DFT results

crystal	space group	case	theory	result	observed
AlSnO4B	Pnma	-	DFT-r2SCAN	constant-volume heat capacity (Cv, 50 K) 14.0 J/(mol K); constant-volume heat capacity (Cv, 100 K) 38.5 J/(mol K); constant-volume heat capacity (Cv, 200 K) 82.6 J/(mol K); constant-volume heat capacity (Cv, 298 K) 111.3 J/(mol K); constant-volume heat capacity (Cv, 600 K) 149.8 J/(mol K); constant-volume heat capacity (Cv, 1000 K) 164.5 J/(mol K)	-
Hf6Si2B	P-62m	-	DFT-r2SCAN	energy above hull (E_hull) 58 meV/atom; crystal binding energy relative to isolated atoms 6.61 eV atom⁻¹; DOS at EF 0.44 per eV per atom; Sommerfeld constant without mass enhancement 9.36 mJ/(mol K²); mass per unit volume 11.77 g cm⁻³; formation energy with SOC -0.649 eV atom⁻¹	-
Hf8C4N3	C2/m	-	DFT-r2SCAN	energy above hull (E_hull) 0.0 meV/atom; crystal binding energy relative to isolated atoms 7.80 eV atom⁻¹; DOS at EF 0.21 per eV per atom; Sommerfeld constant without mass enhancement 7.5 mJ/(mol K²); mass per unit volume 13.05 g cm⁻³; formation energy with SOC -1.414 eV atom⁻¹	-
Ag2RhMg3(101)	P4/mmm	t_film = 9.1 Å	PBEsol+DMFT	electronic specific heat coefficient Cel/T 5.724 mJ/(mol K²)	-
stannite HgCu2GeS4	-	-	DFT-r2SCAN	constant-volume heat capacity (Cv, 50 K) 62.4 J/(mol K); constant-volume heat capacity (Cv, 100 K) 113.6 J/(mol K); constant-volume heat capacity (Cv, 200 K) 165.6 J/(mol K); constant-volume heat capacity (Cv, 298 K) 182.4 J/(mol K); constant-volume heat capacity (Cv, 600 K) 195.2 J/(mol K); constant-volume heat capacity (Cv, 1000 K) 197.6 J/(mol K)	-
Nb2CaSrO6	Pmn2_1	-	PBEsol+DMFT	electronic specific heat coefficient Cel/T 12.23 mJ/(mol K²)	-
YNi2Ga2	I4/mmm	-	DFT-r2SCAN	energy above hull (E_hull) 66 meV/atom; crystal binding energy relative to isolated atoms 4.38 eV atom⁻¹; DOS at EF 0.61 per eV per atom; Sommerfeld constant without mass enhancement 7.20 mJ/(mol K²); mass per unit volume 7.17 g cm⁻³	-
CsBe4B3O9	Pnma	-	DFT-r2SCAN	constant-volume heat capacity (Cv, 50 K) 31 J/(mol K); constant-volume heat capacity (Cv, 100 K) 75 J/(mol K); constant-volume heat capacity (Cv, 200 K) 160 J/(mol K); constant-volume heat capacity (Cv, 298 K) 230 J/(mol K); constant-volume heat capacity (Cv, 600 K) 342 J/(mol K); constant-volume heat capacity (Cv, 1000 K) 389 J/(mol K)	-
hexagonal close-packed Ti	-	-	PBEsol+DMFT	electronic specific heat coefficient Cel/T 2.660 mJ/(mol K²)	Sommerfeld coefficient 3.32 mJ/(mol K²) (hcp)
PdLaGe3	P2/m	-	DFT-r2SCAN	energy above hull (E_hull) 32 meV/atom; crystal binding energy relative to isolated atoms 4.61 eV atom⁻¹; DOS at EF 0.32 per eV per atom; Sommerfeld constant without mass enhancement 3.75 mJ/(mol K²); mass per unit volume 7.34 g cm⁻³	-
La5Sn13	Immm	-	DFT-r2SCAN	energy above hull (E_hull) 13 meV/atom; crystal binding energy relative to isolated atoms 4.06 eV atom⁻¹; DOS at EF 0.38 per eV per atom; Sommerfeld constant without mass enhancement 16.0 mJ/(mol K²); mass per unit volume 7.04 g cm⁻³; formation energy with SOC -0.613 eV atom⁻¹	-
Al8MoW2	C2/m	-	DFT-r2SCAN	energy above hull (E_hull) 0.0 meV/atom; crystal binding energy relative to isolated atoms 4.83 eV atom⁻¹; DOS at EF 0.05 per eV per atom; Sommerfeld constant without mass enhancement 1.3 mJ/(mol K²); mass per unit volume 6.88 g cm⁻³; formation energy with SOC -0.246 eV atom⁻¹	-
Pt4RuW	C2/m	-	DFT-r2SCAN	energy above hull (E_hull) 39 meV/atom; crystal binding energy relative to isolated atoms 6.36 eV atom⁻¹; DOS at EF 0.84 per eV per atom; Sommerfeld constant without mass enhancement 11.94 mJ/(mol K²); mass per unit volume 19.77 g cm⁻³; cohesive energy per atom with spin-orbit coupling (SOC) 5.91 eV atom⁻¹	-
WMoPt2	Pmmm	-	PET-OMAD-S (machine-learned potential)	lowest ω_opt(Γ) (< 0 if imaginary) 101.1 cm⁻¹; mean linear thermal expansivity at 300 K 7.760 ×10⁻⁶ K⁻¹; thermodynamic Grüneisen parameter γth at 300 K 2.583; Cp at 300 K 97.40 J/(mol K); S_298.15 143.76 J/(mol K)	-
AgIr3La2Ge4	P-4m2	-	DFT-r2SCAN	energy above hull (E_hull) 61 meV/atom; crystal binding energy relative to isolated atoms 5.49 eV atom⁻¹; DOS at EF 0.47 per eV per atom; Sommerfeld constant without mass enhancement 11.0 mJ/(mol K²); mass per unit volume 10.78 g cm⁻³; formation energy with SOC -0.727 eV atom⁻¹	-
GaInAu2Y	P4/nmm	-	DFT-r2SCAN	energy above hull (E_hull) 36 meV/atom; crystal binding energy relative to isolated atoms 3.88 eV atom⁻¹; DOS at EF 0.45 per eV per atom; Sommerfeld constant without mass enhancement 5.30 mJ/(mol K²); mass per unit volume 10.51 g cm⁻³; formation energy with SOC -0.667 eV atom⁻¹	-